DFT results

BaCdSbCl (No. 129) by DFT (r2SCAN) → volume of the unit cell (Z = 2) 244.9 Å³, volume per atom 30.61 Å³
C$_{16}$H$_{10}$N$_{4}$ (No. 14) by r2SCAN+rVV10 → volume of the conventional unit cell 557.4 Å³, number of formula units Z 2